HfZrTiNi₃PdAs₄ (Pm) by r²SCAN → E_form -0.80 eV/atom
BaCu₂F₈ (C2) by r²SCAN → E_form -2.33 eV/atom
CaIn2I8 (C2/m) by r2SCAN+rVV10 → E_form -0.92 eV/atom
ZrFeCoSi2 (I-4m2) by r²SCAN → E_form -0.63 eV/atom
RbSmS₄ (P4/nbm) by r2SCAN+rVV10 → E_form -1.46 eV/atom
perovskite holmium scandate by r²SCAN → E_form -3.89 eV/atom
LiVAs (P4/nmm) by GGA-PBEsol → E_form -0.58 eV/atom
Cd2Zn3S3Se2 (R3m) by r²SCAN → E_form -0.84 eV/atom
Ca₄SbAsO (I4mm) by r²SCAN → E_form -1.91 eV/atom
ordered In₀.₅Al₀.₅Te (Cm) by TM (remark: doubtful: it includes the strain energy of another functional's geometry) → E_form -0.29 eV/atom
KNdS₂ (R-3m) by r2SCAN+rVV10 → E_form -2.15 eV/atom
Na2CrTi2S6 (C2/m) by r²SCAN → E_form -1.47 eV/atom